DFT results

| Formula | Symmetry | Functional | Unit-cell volume [Å³] | Number of formula units Z |
|---|---|---|---|---|
| Ti3AlB4 | Pmmm | r2SCAN | 82.03 | 1 |
| MnFe2Zn | P4/mmm | PBEsol | 44.21 | 1 |